Calculated properties

Calculations on KUVO6 (space group P21/c) with DFT (r2SCAN) yield an electric field gradient V_zz at K of -1.70 ×10²¹ V/m², a potassium electric field gradient (EFG) asymmetry parameter of 0.45, a magnitude of the K quadrupole coupling constant of 2.48 MHz, a highest pure quadrupole resonance frequency of potassium of 1.28 MHz, an electric field gradient V_zz at U of 91.5 ×10²¹ V/m² and a uranium electric field gradient (EFG) asymmetry parameter of 0.23.
Calculations on Ba3P4Sb2Sr3 (space group P-62m) with r²SCAN+rVV10 yield an electric field gradient V_zz at P of 12.1 ×10²¹ V/m² and a phosphorus electric field gradient (EFG) asymmetry parameter of 0.00.
With r²SCAN+rVV10, we obtain for La6Ir2Te3Se (space group C2/m) an electric field gradient V_zz at Se of -1.29 ×10²¹ V/m² and a selenium electric field gradient (EFG) asymmetry parameter of 0.61.
Calculations on MnFe4SiB2 (space group I4/mcm) with DFT (r2SCAN) yield an electric field gradient V_zz at Mn of 2.07 ×10²¹ V/m², a manganese electric field gradient (EFG) asymmetry parameter of 0.00, a magnitude of the Mn quadrupole coupling constant of 16.5 MHz, a highest pure quadrupole resonance frequency of manganese of 4.96 MHz, an electric field gradient V_zz at Fe of 2.72 ×10²¹ V/m² and an iron electric field gradient (EFG) asymmetry parameter of 0.03.
Calculations on Nb2O10TiU (space group Fddd) with DFT (r2SCAN) yield an electric field gradient V_zz at Nb of 13.1 ×10²¹ V/m², a niobium electric field gradient (EFG) asymmetry parameter of 0.77, a magnitude of the Nb quadrupole coupling constant of 101 MHz and a highest pure quadrupole resonance frequency of niobium of 16.1 MHz.
With r²SCAN+U, we obtain for Pr2CoTiO6 (space group P21/c) an electric field gradient V_zz at Co of 10.5 ×10²¹ V/m², a cobalt electric field gradient (EFG) asymmetry parameter of 0.30, a magnitude of the Co quadrupole coupling constant of 106 MHz, a highest pure quadrupole resonance frequency of cobalt of 22.6 MHz, an electric field gradient V_zz at Ti of 0.77 ×10²¹ V/m² and a titanium electric field gradient (EFG) asymmetry parameter of 0.82.
With DFT (r2SCAN), we obtain for IrMgPtSc (space group P4mm) an electric field gradient V_zz at Sc of 1.42 ×10²¹ V/m², a scandium electric field gradient (EFG) asymmetry parameter of 0.00, a magnitude of the Sc quadrupole coupling constant of 7.55 MHz, a highest pure quadrupole resonance frequency of scandium of 1.62 MHz, an electric field gradient V_zz at Mg of 0.35 ×10²¹ V/m² and a magnesium electric field gradient (EFG) asymmetry parameter of 0.00.
Calculations on TiSe2 (space group R-3m) with r²SCAN+rVV10 yield an electric field gradient V_zz at Ti of -2.29 ×10²¹ V/m², a titanium electric field gradient (EFG) asymmetry parameter of 0.00, a magnitude of the Ti quadrupole coupling constant of 13.7 MHz, a highest pure quadrupole resonance frequency of titanium of 2.93 MHz, an electric field gradient V_zz at Se of -4.43 ×10²¹ V/m² and a selenium electric field gradient (EFG) asymmetry parameter of 0.00.